{"compound": "CaMg2Sb2", "space_group": "P-3m1", "method": "GGA-PBE", "volume of the unit cell (Z = 1) [Å³]": 144.4}
{"compound": "AuSbO4", "space_group": "I-4", "method": "DFT-LDA", "volume of the unit cell [Å³]": 173.2, "number of atoms in the cell": 12, "volume per atom [Å³]": 14.43}
{"compound": "luzonite-type InGa3P4", "space_group": "P-43m", "method": "r²SCAN", "volume of the unit cell (8 atoms) [Å³]": 172.5}
{"compound": "InAlB2P4", "space_group": "R3m", "method": "GGA-PBE", "volume of the unit cell (hexagonal axes) [Å³]": 414.5, "number of formula units Z": 3}
{"compound": "Sn3CdO4", "space_group": "P4mm", "method": "r2SCAN+rVV10", "volume of the unit cell (8 atoms) [Å³]": 138.3}
{"compound": "RbPbBr3", "space_group": "R-3", "method": "r2SCAN+rVV10", "volume of the unit cell (hexagonal axes, Z = 6) [Å³]": 1202}
{"compound": "Zn2TiSnO6", "space_group": "R3", "method": "r²SCAN", "volume of the unit cell (hexagonal axes) [Å³]": 326.3, "number of atoms in the cell": 30}
{"compound": "SiC", "space_group": "I-4m2", "method": "PBE+D3(BJ)-ATM", "volume of the unit cell [Å³]": 210.6, "number of formula units Z": 10}
{"compound": "LiAlTiO4", "space_group": "P4122", "method": "r2SCAN+rVV10", "volume of the unit cell [Å³]": 270.8, "number of formula units Z": 4}
{"compound": "Mg2HfSe4", "space_group": "Fd-3m", "method": "r2SCAN+rVV10", "volume of the unit cell [Å³]": 1373, "number of atoms in the cell": 56}
{"compound": "cubic perovskite BaTiO3", "method": "GGA-PBE", "volume of the unit cell (5 atoms) [Å³]": 65.61}
{"compound": "Mn6FeIr3", "space_group": "I41md", "method": "r²SCAN", "volume of the unit cell [Å³]": 544.8, "number of formula units Z": 4}